| crystal | symmetry | case | functional | remark | result |
|---|---|---|---|---|---|
| La<sub>2</sub>RuAuC | P4/mmm, #123 | - | r2SCAN | - | volume-normalized absorption cross section of a small nanosphere in water (400–700 nm) 25 μm²/μm³; volume-normalized absorption cross section of a small nanosphere in water (700–1350 nm) 4.9 μm²/μm³ |
| Cs(O2)4 | Immm | - | r²SCAN+rVV10 | - | E<sub>form</sub> -0.42 eV per atom |
| zincblende gallium(III) antimonide | - | migration of the Pt interstitial, net charge 0 | RPA+ on HSE06's orbitals | - | E<sub>m</sub> (3D) 0.52 eV |
| ScZrW<sub>4</sub> | F-43m, #216 | under biaxial strain of -1.5% in the (111) plane | r2SCAN | - | a 7.572 Å; mass density 13.34 g/cm³; average distance from each atom to its closest neighbor 2.810 Å; smallest first-neighbour distance of tungsten 2.647 Å; distance from tungsten to the furthest atom in its first coordination sphere 2.708 Å; strain along the (111) plane normal 1.319 % |
| Fe4TbSi2 | Pnnm | no spin | r2SCAN | 4f levels left out | calculated band gap 0.00 eV |
| cubic SrO(100)/tetragonal Bi<sub>2</sub>O<sub>2</sub>Te(112) stack | - | - | r²SCAN+rVV10 | - | W<sub>sep</sub> 0.84 J/m2; shortest distance across the interface 2.24 Å; interfacial dipole -1.72 eV |
| FrSi(P2O7)F | P21 | - | r2SCAN | - | E<sub>form</sub> -2.63 eV per atom |
| tetragonal BaSe<sub>3</sub>(100) grown on rhombohedral Al<sub>4</sub>C<sub>3</sub>(0001) | - | - | r²SCAN+rVV10 with HSE06 band edges | - | hole barrier from the film into the substrate -1.01 eV; electron barrier from the substrate into the film -1.30 eV |